- Ti6Bi2P (P-62m): DFT (r2SCAN) unit cell volume 163.8 Å³, number of atoms in the cell 9
- yttrium gallium aluminum nitride (Y2GaAlN4) (C2/m): hybrid DFT (HSE06) volume of the unit cell 185.1 Å³, number of atoms in the cell 16
- C2 Ge1 Si1 (P3m1): DFT-PBEsol (remark: doubtful: the cell isn't fully relaxed) unit-cell volume 138.3 Å³, number of formula units Z 3
- BaB2GeO6 (R-3): DFT-PBEsol volume of the conventional unit cell (hexagonal axes) 350.3 Å³, number of formula units Z 3, volume per atom 11.68 Å³
- tantalum zirconium carbide (TaZrC) (P31m): r2SCAN+SOC cell volume V 137.3 Å³, number of formula units Z 3
- hafnium zirconium cobalt boride (HfZrCo4B4) (P4/mmm): DFT (r2SCAN) unit cell volume 101.1 Å³, number of formula units Z 1
- Ge2 Pb4 S3 Se3 (C2/m): DFT (r2SCAN) volume of the conventional unit cell (24 atoms) 629.5 Å³
- intermetallic BaCu3 (P63/mmc): DFT (r2SCAN) volume of the conventional unit cell (8 atoms) 170.5 Å³
- Cl1 Li1 N1 Ta1 (P-6m2): PET-MAD-S 1.6 (machine-learned potential) unit-cell volume 105.4 Å³, number of formula units Z 2
- titanium cobalt germanide (TiCoGe2) (P4/nmm): PET-OMat-S (machine-learned potential) volume of the conventional unit cell 117.3 Å³, number of atoms in the cell 8, volume per atom 14.66 Å³
- LiSc2In (Cmcm): DFT (r2SCAN) unit cell volume (16 atoms) 345.2 Å³, volume per atom 21.58 Å³
- W6RhSn (Pm-3): DFT-PBE unit cell volume 130.6 Å³, number of atoms in the cell 8